Calculated properties

[r2SCAN with HSE06 band edges] HfO2 (space group Pca21), interstitial Cu (remark: further charges may be stable): number of unpaired electrons in the +3 charge state = 0.00, number of unpaired electrons in the +2 charge state = 1, number of unpaired electrons in the +1 charge state = 0.00, number of unpaired electrons in the -1 charge state = 0.00
[r2SCAN+rVV10 with HSE06 band edges] GaSe on HgI2 (remark: this method failed a lab check: barrier for holes): valence-band offset (HgI2 minus GaSe) = -0.0919 eV
[PBEsol] FeCoSi2 (space group P4/mmm, #123): electronic density of states near the Fermi level (within about 0.2 eV) = 0.549 states/eV per atom, Fermi velocity averaged over the Fermi surface = 2.724 10⁵ m/s, near-E_F spin polarization = 53.56 %, G_Hill = 69.65 GPa, E_Hill = 190.7 GPa, stiffness matrix element C11 = 329.6 GPa
[HSE06] In4SnPb3 (space group C222): ΔH_f = 0.0 eV/atom
[B3PW91] NaSbSeTe (space group R3m, #160): computed smallest direct gap = 2.129 eV
[r²SCAN] cubic lithium bismuthide: computed bandgap energy = 0.8 eV; vs lab value: band gap = 0.7 eV (thermal gap)
[r2SCAN+SOC] olivine-type Mg2SiS4, conduction-band electrons: (S²σ/τ)_max at T = 600 K = 16 ×10¹⁰ W/(m K² s), (S²σ/τ)_max at T = 900 K = 30 ×10¹⁰ W/(m K² s)
[r²SCAN] EuCo2As2 (space group I4/mmm, #139): cell volume per atom = 17 Å³/atom